Calculated properties

Formula, Symmetry, Functional, Remark, Result
aluminum orthoniobate, No. 65, SCAN+rVV10, -, volume of the unit cell 122.6 Å³; number of atoms in the cell 12
La3Co7Pd2, No. 166, HSE06 hybrid DFT, doubtful, "volume of the unit cell (hexagonal axes, 36 atoms) 650.8 Å³"
NaSmTe2, No. 166, PET-OMat-S (machine-learned potential), -, volume of the unit cell (hexagonal axes) 399.3 Å³; number of formula units Z 3; volume per atom 33.28 Å³
NiSn, No. 191, vdW-DF2, -, volume of the unit cell (6 atoms) 118.4 Å³
LiTiNO, P-6m2, DFT (PBEsol), -, volume of the unit cell 39.62 Å³; number of formula units Z 1
GeTi3O8, No. 115, PET-MAD-S 1.6 (machine-learned potential), -, volume of the unit cell 134.1 Å³; number of formula units Z 1
LiGaSe2, P41212, r²SCAN+rVV10, -, volume of the unit cell (Z = 4) 382.2 Å³; volume per atom 23.89 Å³
Fe4Ni2GaGe, No. 115, MACE-MPA-0 (machine-learned potential), -, volume of the unit cell (8 atoms) 96.63 Å³; volume per atom 12.08 Å³
MoPd4, No. 166, TM, -, volume of the unit cell (hexagonal axes) 222.1 Å³; number of formula units Z 3; volume per atom 14.81 Å³
lanthanum gallium oxide, No. 194, DFT-LDA, -, volume of the unit cell (10 atoms) 138.2 Å³; volume per atom 13.82 Å³
Ir2Pt, No. 71, HSE06 hybrid DFT, -, volume of the unit cell (Z = 2) 86.07 Å³; volume per atom 14.35 Å³
ZrNbCN, No. 160, PET-OMat-S (machine-learned potential), -, volume of the unit cell (hexagonal axes) 142.5 Å³; number of formula units Z 3
TiHg, No. 123, r2SCAN meta-GGA, -, volume of the unit cell 37.20 Å³; number of atoms in the cell 2; volume per atom 18.60 Å³
HfZr2SiO8, No. 71, SevenNet-0+D3(BJ) (machine-learned potential), -, volume of the unit cell 278.9 Å³; number of formula units Z 2
ZB gallium monoarsenide, -, bond-order (force field), -, volume of the unit cell 181.7 Å³; number of atoms in the cell 8
digallium tetrachloride, No. 52, PET-OMat-S (machine-learned potential), -, volume of the unit cell 759.9 Å³; number of atoms in the cell 24
K3TlCo2F9, No. 164, r²SCAN+U, -, volume of the unit cell 232.2 Å³; number of formula units Z 1
1T-platinum ditelluride, -, HSE06+D3(BJ), -, volume of the unit cell 69.34 Å³; number of formula units Z 1
Fe7Rh, Im-3m, r2SCAN meta-GGA, -, volume of the unit cell (Z = 2) 194.4 Å³
SnSiC2, No. 115, PET-OMat-S (machine-learned potential), -, volume of the unit cell 52.71 Å³; number of formula units Z 1
AuAlO2, No. 122, DFT-LDA, -, volume of the unit cell 197.0 Å³; number of formula units Z 4; volume per atom 12.31 Å³
LaGdPd2P2O2, No. 99, r2SCAN meta-GGA, -, volume of the unit cell 137.2 Å³; number of atoms in the cell 8; volume per atom 17.15 Å³
BeAl2SiO6, Pna21, r2SCAN meta-GGA, -, volume of the unit cell 322.8 Å³; number of formula units Z 4
Ca2YGaO, P4/mmm, r2SCAN meta-GGA, -, volume of the unit cell (Z = 1) 105.4 Å³